Computed values

| Compound | Space group | Theory | Cu spin magnetic moment m_s [μ_B] |
|---|---|---|---|
| cesium copper chloride Cs2CuCl4 | Pnma | GGA-PBE | 0.51 |